| formula | space group | theory | result |
|---|---|---|---|
| BaMgO2 | P3121 | MACE-MPA-0+D3(BJ) (machine-learned potential) | unit cell volume (12 atoms) 205.7 Å³ |
| lanthanum zirconate pyrochlore | - | HSE06+D3 | conventional cell volume (Z = 8) 1226 Å³ |
| Y2HfSiO7 | Cm | RPBE | volume of the conventional unit cell (Z = 2) 333.4 Å³; volume per atom 15.15 Å³ |
| GeTiO3 | P4mm | GGA-PBE | cell volume 66.33 Å³; number of atoms in the cell 5 |
| Ti2CdCl4 | C2/m | PET-OMat-S (machine-learned potential) | volume of the conventional unit cell 382.4 Å³; number of formula units Z 2 |
| Pb2OsO4 | P42/mbc | r²SCAN | volume of the unit cell 471.5 Å³; number of formula units Z 4 |
| TiNbB2 | Pm | GGA-PBEsol | conventional cell volume (4 atoms) 43.19 Å³ |
| Sc6OsTe2 | P-62m | r²SCAN | unit cell volume 200.0 Å³; number of atoms in the cell 9 |
| V4CN | P-3m1 | BEEF-vdW | volume of the unit cell 64.59 Å³; number of atoms in the cell 6 |
| IrRhZnAl | F-43m | optB88-vdW | volume of the unit cell 219.7 Å³; number of formula units Z 4; volume per atom 13.73 Å³ |
| w-boron nitride | - | GGA-PBE | conventional cell volume 23.84 Å³; number of atoms in the cell 4 |
| PtAu3 | P-6m2 | EAM (force field) | volume of the unit cell 70.27 Å³; number of formula units Z 1 |